DFT results

[DFT-r2SCAN] Tl2AgAl3Si3O12 (Cc), temperature: 300: maximum over directions of the r2SCAN lattice thermal conductivity (LTC) at 300 K = 1.15 W/m-K, isotropic average of the lattice thermal conductivity tensor at 300 K without isotopic disorder (phonon Boltzmann equation, r2SCAN meta-GGA) = 1.09 W/m-K, four-phonon scattering rate of heat-carrying phonons normalized to their total rate at 300 K (Boltzmann equation, r2SCAN functional) = 22.2 %, r2SCAN BTE mean free path Λ_50 at 50% thermal conductivity accumulation at 300 K = 2.2 nm, phononic thermal conductivity κ_ph parallel to the crystallographic a axis at 300 K from the BTE at the r2SCAN level = 1.02 W/m-K, κ_lat,b (300 K, BTE, r2SCAN) = 1.09 W/m-K
[DFT-r2SCAN] BBaLiS3 (No. 14): elastic modulus c44 = 20.7 GPa, elastic modulus c55 = 19.7 GPa, elastic modulus c66 = 21.2 GPa, elastic modulus c15 = -4.1 GPa, elastic modulus c25 = 3.4 GPa, elastic modulus c35 = 10.1 GPa
[DFT-r2SCAN] magnesium lanthanum copper phosphide (Mg2LaCuP3) (No. 194): lowest optical phonon frequency at Γ (imaginary shown as negative) = 23.83 cm-1
[DFT-r2SCAN] scandium copper aluminum silicide (Sc3CuAl3Si2) (No. 189): interband part of Im ε(ω) at a photon energy of 0.5 eV = 26, interband part of Im ε(ω) at a photon energy of 0.75 eV = 22, interband part of Im ε(ω) at a photon energy of 1 eV = 29, interband part of Im ε(ω) at a photon energy of 1.25 eV = 32, interband part of Im ε(ω) at a photon energy of 1.5 eV = 26, interband part of Im ε(ω) at a photon energy of 2 eV = 26
[HSE06 with spin–orbit coupling] F5Ge2O (No. 12), electrons: peak τ-scaled power factor σS²/τ at 300 K = 3.2 ×10¹⁰ W/(m K² s), peak τ-scaled power factor σS²/τ at 600 K = 8.7 ×10¹⁰ W/(m K² s), peak τ-scaled power factor σS²/τ at 900 K = 15 ×10¹⁰ W/(m K² s)
[r2SCAN+U] MnO6PtSb (No. 15), for T = 600 K: lattice heat conductivity = 5.9 W/m-K, lattice thermal conductivity κ_l in the absence of isotopic disorder = 5.9 W/m-K, phonon thermal conductivity κ_ph in grains of size 100 nm = 4.6 W/m-K, phonon thermal diffusivity = 1.7 mm²/s, isochoric heat capacity per unit volume = 3.43 MJ/(m³ K), anharmonic linewidth/frequency (heat-capacity-weighted, %) = 2.0
[DFT-r2SCAN] Mn-Fe compound MnFe (No. 51): per-atom electron population of the occupied Mn(3d) states = 5.6, occupied Mn 3d band centre relative to E_F = -3.00 eV, per-atom electron population of the occupied Fe(3d) states = 6.8, occupied Fe 3d band centre relative to E_F = -2.68 eV
[r2SCAN+rVV10] lanthanum magnesium aluminum telluride (La2MgAlTe5) (No. 36): calculated SOC-corrected band gap = 0.00 eV
[DFT-r2SCAN] Ga2MnSSe3 (No. 1): minimum Ga–S interatomic distance = 2.30 Å, minimum Ga–Se interatomic distance = 2.41 Å, minimum Mn–S interatomic distance = 2.42 Å
[DFT-r2SCAN] barium magnesium silicide (BaMg2Si2) (No. 129): free-carrier plasma frequency = 3.15 eV, rms band velocity at the Fermi level = 7.56 ×10⁵ m/s, λ × ρ_0 = 42.8 ×10⁻¹⁶ Ω m², ω_p,min = 0.71 eV, largest principal plasma frequency = 3.83 eV, resistivity–mean free path product along the best axis = 29.4 ×10⁻¹⁶ Ω m²
[r2SCAN shifted to the HSE06 gap] Cu2HfSe2S (C2/m): calculated offset of the absorption onset above the band gap = 0.29 eV, photon energy hν at the 10 per micron onset of direct absorption = 2.36 eV, direct absorption coefficient at 589 nm = 6.6 per μm, ideal solar cell efficiency for a 0.5 μm thick absorber with direct absorption only = 23.5 %
[DFT-r2SCAN] Ca-Mg-In compound Ca5Mg4In4 (No. 87): free-carrier plasma frequency = 3.23 eV, rms band velocity at the Fermi level = 4.43 ×10⁵ m/s, λ × ρ_0 = 22.9 ×10⁻¹⁶ Ω m², ω_p,min = 2.56 eV, largest principal plasma frequency = 4.26 eV, resistivity–mean free path product along the best axis = 14.7 ×10⁻¹⁶ Ω m²